At the DD-r2SCANH with spin-orbit coupling level, Cs₃CuSiTe₃Se in Cm shows a calculated bandgap energy of 2.7 eV.
According to rev-vdW-DF2+U+SOC, LuAuPd₄ in F4̄3m has a calculated bandgap energy of 0.0 eV.
According to HISS, Fr₂ThI₆(101̄0) in P3̄m1 (slab thickness = 21.8 Å) has a calculated bandgap energy of 4.4 eV.
According to HSE06, Pb₃SI₃Br in P2₁/m has a calculated bandgap energy of 2.6 eV.